Calculated properties

* Sb2F13 (P-1): r2SCAN+rVV10 elastic constant (C45) -1.6 GPa, elastic constant (C46) 0.4 GPa, elastic constant (C56) 3.5 GPa